First-principles data

We ran DFT-r2SCAN on a (1 1 1) slab of cubic MgIrPdSn intermetallic (F-43m) (terminated by Pd over Sn) and found that its vacuum work function is 4.38 eV.

When a (1 0 1) slab of tetragonal yttrium cobalt nickel silicide (YCoNiSi2) (I-4m2) (terminated by half a plane of Y over Ni) is calculated with DFT-r2SCAN, the vacuum work function is 3.36 eV.